First-principles data

According to r2SCAN, Rh$_{2}$Pt$_{9}$Ag [P4/mmm] has a cell volume V of 182.0 Å³ and a number of formula units Z of 1.
According to MACE-MPA-0 (machine-learned potential), Mn$_{2}$CuMoO$_{6}$ [R3] has a cell volume V (hexagonal axes) of 369.1 Å³, a number of atoms in the cell of 30 and a volume per atom of 12.30 Å³.
According to PBEsol, HfZr5N6O3 [Cm] has a cell volume V (Z = 2) of 356.3 Å³.
At the PBEsol level, TiNbN$_{2}$ [Pmm2] shows a cell volume V of 40.37 Å³ and a number of atoms in the cell of 4.
At the r2SCAN level, Ba$_{2}$LuAsO$_{6}$ [Fm$\bar{3}$m] shows a cell volume V (40 atoms) of 538.1 Å³ and a volume per atom of 13.45 Å³.
At the r²SCAN-L level, Cs$_{2}$ZnGe$_{3}$Se$_{8}$ [P2$_{1}$2$_{1}$2$_{1}$] shows a cell volume V of 1767 Å³ and a number of atoms in the cell of 56.
According to r2SCAN, V$_{3}$Mo$_{3}$Sn$_{2}$ [R32] has a cell volume V (hexagonal axes, Z = 3) of 376.6 Å³.
At the r2SCAN level, InF3 [R-3c] shows a cell volume V (hexagonal axes, 24 atoms) of 358.1 Å³ and a volume per atom of 14.92 Å³.
At the LDA level, HfSTe [P-3m1] shows a cell volume V (6 atoms) of 143.8 Å³.
According to LDA, FeGe$_{2}$C$_{6}$P$_{6}$ [P$\bar{3}$1m] has a cell volume V (Z = 1) of 267.3 Å³ and a volume per atom of 17.82 Å³.
According to PBE, Pd$_{2}$AuAgZn$_{2}$ [P$\bar{6}$m2] has a cell volume V (Z = 1) of 95.29 Å³ and a volume per atom of 15.88 Å³.
At the vdW-DF-C09 level, RuRhGa$_{2}$ [Fm$\bar{3}$m] shows a cell volume V of 217.4 Å³ and a number of formula units Z of 4.
According to PBEsol, GaAl3BP5 [R3m] has a cell volume V (hexagonal axes, Z = 3) of 558.3 Å³.
According to r2SCAN, YbAs2O4Cl [Pnc2] has a cell volume V of 233.0 Å³ and a number of formula units Z of 2.
At the PBEsol level, double perovskite Ba$_{2}$CaMoO$_{6}$ shows a cell volume V (Z = 4) of 581.0 Å³.
According to PBEsol, FeAlGe [P4/nmm] has a cell volume V of 83.78 Å³ and a number of atoms in the cell of 6.
At the r²SCAN+rVV10 level, LiCu2PSe4 [I-42m] shows a cell volume V (Z = 2) of 334.4 Å³.
According to r2SCAN, CoWF6 [R-3] has a cell volume V (hexagonal axes) of 317.9 Å³, a number of atoms in the cell of 24 and a volume per atom of 13.25 Å³.
At the PBE level, GdCuSn [P6$_{3}$mc] shows a cell volume V of 134.0 Å³ and a number of atoms in the cell of 6.
According to r²SCAN+rVV10, BaZnBi2 [I4/mmm] has a cell volume V of 505.4 Å³ and a number of atoms in the cell of 16.
At the r2SCAN level, ScRh$_{3}$Ge$_{2}$ [P$\bar{3}$m1] shows a cell volume V (Z = 1) of 89.64 Å³ and a volume per atom of 14.94 Å³.
According to SCAN, CsZnF3 [Pm-3m] has a cell volume V (Z = 1) of 74.48 Å³.
According to r2SCAN, NaSbSe$_{2}$ [Fdd2] has a cell volume V of 856.3 Å³ and a number of formula units Z of 8.
At the HISS level, ordered LaNiAs$_{0.5}$P$_{0.5}$ [P$\bar{6}$m2] shows a cell volume V of 117.5 Å³ and a number of atoms in the cell of 6.